DFT results

Formula  Space group  Method  Remark  Energy of mixing from Ir7NiGe4 and Ir7NiSn4 in the C2/m structure [meV/atom]
Ge2Ir7NiSn2  Cm  LDA  doubtful: it includes the strain energy of another functional's geometry  10.30